{"compound": "cubic TiTaNbAl", "space_group": "No. 216", "method": "SOGGA", "lowest optical phonon at the zone centre (negative if imaginary) [cm⁻¹]": 142.7}